First-principles data

| compound | symmetry | case | functional | remark | formation energy with Fermi level in mid gap [eV] |
|---|---|---|---|---|---|
| tetragonal Sr3GeO5 | No. 130 | Eu substitutional on Sr, Wyckoff site 8f, x = 0.06, y = 0.94, z = 0.25, optimal growth conditions for forming this defect | r2SCAN with HSE06 band edges | - | 0.07 |
| Mg2Si | Fm-3m | Zn on Mg's site, in the growth that favours it most | r2SCAN with HSE06 band edges | - | 0.46 |
| tetragonal sodium tetrasulfide | No. 122 | Na vacancy, 8d (0.27, 0.25, 0.12), at the defect's most favourable chemical potentials | r2SCAN with HSE06 band edges | further charges may be stable | 0.32 |
| tetragonal zircon BiVO4 | I41/amd | N on O's site, in the growth that favours it most | r2SCAN with HSE06 band edges | - | 2.84 |
| hexagonal cadmium sulfide | No. 186 | Y substitutional on Cd, Wyckoff position 2b at (1/3, 2/3, 0.17), growth conditions that minimize the defect formation energy | r2SCAN+rVV10 with HSE06 band edges | - | 0.25 |
| monoclinic bismuth oxyselenide | No. 15 | antisite Se on the Bi sublattice, at the defect's most favorable μ limit | r2SCAN+rVV10 with HSE06 band edges | - | 1.27 |
| hexagonal magnesium boron nitride | - | C substitutional on N, site 4e, (x, y, z) = (0, 0, 0.08), μ limit with the lowest defect E_form | r2SCAN with HSE06 band edges | further charges may be stable | 1.32 |
| orthorhombic P4ON6 | No. 58 | H interstitial defect, at the defect's most favorable μ limit | r2SCAN with HSE06 band edges | - | 1.47 |
| CaZn2As2 | P-3m1 | C on As's site, in the growth that favours it most | r2SCAN with HSE06 band edges | - | 2.02 |
| triclinic TlRe3Se4Cl2 | No. 2 | Cl vacancy, 2i site, fractional coordinates 0.08, 0.92, 0.24, growth regime where this defect forms most readily | r2SCAN+rVV10 with HSE06 band edges | - | 1.16 |
| tetragonal Ba4Hf3O10 | No. 139 | Er substitutional on Ba, site 4e, (x, y, z) = (0, 0, 0.3), μ limit with the lowest defect E_form | r2SCAN with HSE06 band edges | - | 0.39 |
| orthorhombic Cd4TeSe3 | No. 25 | Cd vacancy, Wyckoff site 1a, (x, y, z) = (0, 0, 0), atomic chemical potentials minimizing the defect formation energy | r2SCAN+rVV10 with HSE06 band edges | further charges may be stable | 1.64 |
| AgGaS2 | Pna21 | Sr on Ag's site, in the growth that favours it most | r2SCAN with HSE06 band edges | - | 1.22 |
| monoclinic CaAcAgTe3 | No. 11 | antisite Ag on the Ca sublattice, at the defect's most favorable μ limit | r2SCAN+rVV10 with HSE06 band edges | further charges may be stable | 0.61 |
| SrCu2O2 | I41/amd | Cu on Sr's site, in the growth that favours it most | r2SCAN with HSE06 band edges | - | 0.41 |
| tetragonal Zr2Pt2GaSb | No. 122 | Ge substitutional on Sb, at the defect's most favorable μ limit | r2SCAN with HSE06 band edges | - | 0.01 |